DFT results

With r2SCAN with spin–orbit coupling, we obtain for negative charge carriers (e⁻) in DyCuSn in P6₃/mmc, #194 (remark: The undoped crystal's own electrons and holes change the coefficient by 10 μV/K or more up to 10²¹ per cm³ at 300 K, up to 10²¹ at 600 K and up to 10²¹ at 900 K, and the second set's often at heavier doping and lower temperature too. Those values hang on the overlap, and on giving electrons and holes the same relaxation time. r2SCAN can close a real gap. In the DFT code and without spin-orbit coupling, HSE06 gives these bands no gap) a peak relaxation-time-normalized power factor at 300 K of 0.21 ×10¹⁰ W/(m K² s), a peak relaxation-time-normalized power factor at 600 K of 1.2 ×10¹⁰ W/(m K² s) and a peak relaxation-time-normalized power factor at 900 K of 3.8 ×10¹⁰ W/(m K² s).

With HSE06 with spin–orbit coupling, we obtain for holes in the valence band of ZrTe₅ in Cm, #8 a peak relaxation-time-normalized power factor at 300 K of 9.6 ×10¹⁰ W/(m K² s), a peak relaxation-time-normalized power factor at 600 K of 22 ×10¹⁰ W/(m K² s) and a peak relaxation-time-normalized power factor at 900 K of 33 ×10¹⁰ W/(m K² s).

Calculations on negative charge carriers (e⁻) in Y₃In₃HfSe₈ in R3̄m, #166 with HSE06 with spin–orbit coupling yield a peak relaxation-time-normalized power factor at 300 K of 6.1 ×10¹⁰ W/(m K² s), a peak relaxation-time-normalized power factor at 600 K of 13 ×10¹⁰ W/(m K² s) and a peak relaxation-time-normalized power factor at 900 K of 19 ×10¹⁰ W/(m K² s).

With r2SCAN with spin–orbit coupling, we obtain for negative charge carriers (e⁻) in KSbP₂S₆ in P2₁, #4 a peak relaxation-time-normalized power factor at 300 K of 5.8 ×10¹⁰ W/(m K² s), a peak relaxation-time-normalized power factor at 600 K of 8.8 ×10¹⁰ W/(m K² s) and a peak relaxation-time-normalized power factor at 900 K of 9.2 ×10¹⁰ W/(m K² s).